r2SCAN+rVV10 predicts that triclinic C₁₆H₂₂CuN₄O₁₀ in P1̄ has a hull distance of 146 meV per atom, a cohesive energy per atom of 4.78 eV/atom and a calculated density of 1.81 g/cm^3.
r2SCAN+rVV10 gives monoclinic C₃N₃Cl₃ in C2/c a hull distance of 103 meV per atom, a cohesive energy per atom of 4.65 eV/atom and a calculated density of 2.05 g/cm^3.
r²SCAN predicts that orthorhombic PuNpSc₂O₈ in Cmmm has a hull distance of 68 meV per atom, a cohesive energy per atom of 6.65 eV/atom and a calculated density of 7.27 g/cm^3.
r2SCAN+rVV10 predicts that orthorhombic ZnCa₂BaSe₄ in Cmcm has a hull distance of 35 meV per atom, a cohesive energy per atom of 4.34 eV/atom and a calculated density of 4.61 g/cm^3.
r²SCAN gives cubic Be₁₇Ca₁₂O₂₉ in F4̄3m a hull distance of 21 meV per atom, a cohesive energy per atom of 6.02 eV/atom and a calculated density of 2.68 g/cm^3.
r2SCAN+U gives orthorhombic FeEu₃O₆ in Cmc2₁ a hull distance of 2 meV per atom and a calculated density of 7.14 g/cm^3.
r2SCAN+rVV10 gives triclinic C₂₀H₁₈N₄NiO₆ in P1̄ a hull distance of 189 meV per atom, a cohesive energy per atom of 5.13 eV/atom and a calculated density of 1.80 g/cm^3.
r2SCAN+rVV10 gives monoclinic AgYCa₂Te₄ in P2/m a hull distance of 62 meV per atom, a cohesive energy per atom of 4.19 eV/atom, a calculated density of 5.39 g/cm^3 and a SOC-corrected formation energy of -1.434 eV/atom.
r2SCAN+rVV10 predicts that C10H11N3O5 in P-1 has a hull distance of 273 meV per atom, a cohesive energy per atom of 4.87 eV/atom and a calculated density of 1.61 g/cm^3.
r2SCAN+rVV10 gives rhombohedral AlPdSr₂ in R3m a hull distance of 33 meV per atom, a cohesive energy per atom of 3.49 eV/atom and a calculated density of 3.80 g/cm^3.
r2SCAN+rVV10 gives triclinic Sc₆CoI₁₀ in P1̄ a hull distance of 10 meV per atom, a cohesive energy per atom of 3.87 eV/atom, a calculated density of 4.87 g/cm^3 and a SOC-corrected formation energy of -1.217 eV/atom.
r2SCAN+rVV10 predicts that rhombohedral GaScTl₂Cl₆ in R3̄ has a hull distance of 62 meV per atom, a cohesive energy per atom of 3.64 eV/atom, a calculated density of 4.39 g/cm^3 and a SOC-corrected formation energy of -1.616 eV/atom.
r2SCAN+U predicts that Cs3Mg2PuBr9 in P-3m1 has a hull distance of 28 meV per atom and a calculated density of 4.53 g/cm^3.
r2SCAN+rVV10 predicts that vacancy-ordered double perovskite Cs2TeCl6 in Fm-3m has a hull distance of 0.0 meV per atom, a cohesive energy per atom of 2.94 eV/atom, a calculated density of 3.61 g/cm^3 and a SOC-corrected formation energy of -1.608 eV/atom. Measurements on Cs2TeCl6 (Fm-3m) find a density of 3.51 g/cm³ (cubic).
r2SCAN+rVV10 predicts that monoclinic NpUBa₂S₆ in P2₁/c has a hull distance of 0.0 meV per atom, a cohesive energy per atom of 5.53 eV/atom, a calculated density of 5.61 g/cm^3 and a SOC-corrected formation energy of -2.138 eV/atom.
r2SCAN+rVV10 gives tetragonal Ag₄BaBr₆ in I4̄2m a hull distance of 60 meV per atom, a cohesive energy per atom of 3.12 eV/atom and a calculated density of 5.26 g/cm^3.
r2SCAN+rVV10 predicts that trigonal Mg₂RbCs₃Br₈ in P3̄m1 has a hull distance of 80 meV per atom, a cohesive energy per atom of 3.19 eV/atom and a calculated density of 3.46 g/cm^3.
r²SCAN gives MoO3 in P6/mmm a hull distance of 111 meV per atom, a cohesive energy per atom of 5.50 eV/atom and a calculated density of 4.02 g/cm^3. In the lab, MoO3 (orthorhombic, Pnma) shows a cohesive energy of 2136 kJ/mol, or 5.535 eV per atom (atomization energy at 0 K) and a density of 4.692 g/cm³.
r²SCAN gives hexagonal BaZnBO₃F in P6̄ a hull distance of 8 meV per atom, a cohesive energy per atom of 5.54 eV/atom and a calculated density of 4.89 g/cm^3.
r2SCAN+rVV10 gives orthorhombic AgLaBaSe₂S in Cmcm a hull distance of 0.0 meV per atom, a cohesive energy per atom of 4.93 eV/atom and a calculated density of 5.80 g/cm^3.
r2SCAN+rVV10 predicts that triclinic C₁₁H₁₂AgBrN₂ in P1̄ has a hull distance of 204 meV per atom, a cohesive energy per atom of 4.75 eV/atom and a calculated density of 2.20 g/cm^3.
r²SCAN gives Sc3SbO7 in C2221 a hull distance of 58 meV per atom, a cohesive energy per atom of 6.23 eV/atom, a calculated density of 4.84 g/cm^3 and a SOC-corrected formation energy of -3.093 eV/atom.
r2SCAN+rVV10 predicts that triclinic MgCrO₄·5H₂O in P1̄ has a hull distance of 0.0 meV per atom, a cohesive energy per atom of 4.03 eV/atom and a calculated density of 2.08 g/cm^3. In the lab, it shows a density of 1.954 g/cm³ (triclinic).
r²SCAN gives monoclinic PuCu₂Tl₂S₄ in C2/m a hull distance of 0.0 meV per atom, a cohesive energy per atom of 3.92 eV/atom, a calculated density of 7.41 g/cm^3 and a SOC-corrected formation energy of -0.891 eV/atom.